| Formula | Space group | Functional | Result |
|---|---|---|---|
| Mo2AlC | R3m, #160 | r2SCAN+SOC | unit cell volume (hexagonal axes, 12 atoms) 158.4 Å³; volume per atom 13.20 Å³ |
| Mg3SnSTe2Se | Cm | r²SCAN | volume of the unit cell 396.7 Å³; number of atoms in the cell 16 |
| CoIr3 | Pm-3m, #221 | PET-OMAD-S (machine-learned potential) | unit cell volume 52.56 Å³; number of atoms in the cell 4; volume per atom 13.14 Å³ |
| CuAgS4O10 | P-1 | MACE-MPA-0+D3(BJ) (machine-learned potential) | cell volume (Z = 1) 241.5 Å³ |
| potassium nitrite | Cm, #8 | LDA | cell volume V (Z = 2) 133.6 Å³; volume per atom 16.70 Å³ |
| KLiTlP | R3m, #160 | CAM-B3LYP | unit cell volume (hexagonal axes, Z = 3) 320.6 Å³ |
| ordered PtGe0.25Si0.75 | R3m, #160 | PBE | unit cell volume (hexagonal axes, 24 atoms) 374.0 Å³ |
| Ba2NiLi | R3m, #160 | HSE06 | unit cell volume (hexagonal axes) 452.5 Å³; number of formula units Z 3 |